Calculated properties

With r²SCAN+rVV10, we obtain for the cubic ScAuSn(100)/tetragonal BaTiO3(100) interface a work per unit area to separate the interface into two free surfaces of 1.71 J m-2, a minimum distance across the interface d_min of 2.03 Å and an interfacial dipole energy of -0.137 eV. With r²SCAN+rVV10, we obtain for Pna21 CdP2(100) on Fd-3m Ge(110) a work per unit area to separate the interface into two free surfaces of 1.12 J m-2, a minimum distance across the interface d_min of 2.42 Å and an interfacial dipole energy of -0.738 eV. Calculations on Fm-3m Ag(111) on Pnma Ba3GeO(010) with r²SCAN+rVV10 (remark: this method failed a lab check: work of separation) yield a work per unit area to separate the interface into two free surfaces of 0.883 J m-2. Calculations on the hexagonal Pt2B(0001)/tetragonal CoSn2(110) interface, lattice match 4 with r²SCAN+rVV10 yield a work per unit area to separate the interface into two free surfaces of 2.95 J m-2, a minimum distance across the interface d_min of 2.68 Å and a work function difference (Pt2B minus CoSn2) of 0.863 eV. Calculations on the rock-salt TbAs(100)/orthorhombic Ir3Si4(100) interface with r²SCAN+rVV10 yield a work per unit area to separate the interface into two free surfaces of 1.52 J m-2, a minimum distance across the interface d_min of 2.51 Å and a work function difference (TbAs minus Ir3Si4) of -0.764 eV. With r²SCAN+rVV10, we obtain for P4132 Mo3Al2C(100) on P63/mmc Ru(0001) a work per unit area to separate the interface into two free surfaces of 4.59 J m-2, a minimum distance across the interface d_min of 2.06 Å and a work function difference (Mo3Al2C minus Ru) of -0.81 eV. With r²SCAN+rVV10, we obtain for the cubic PbS(100)/zinc-blende AlSb(110) interface a work per unit area to separate the interface into two free surfaces of 0.71 J m-2 and a minimum distance across the interface d_min of 2.32 Å. Calculations on the vacancy-ordered double perovskite Cs2ZrCl6(100)/tetragonal Zr3GeO8(001) interface with r²SCAN+rVV10 yield a work per unit area to separate the interface into two free surfaces of 0.25 J m-2, a minimum distance across the interface d_min of 3.10 Å and an interfacial dipole energy of -1.32 eV.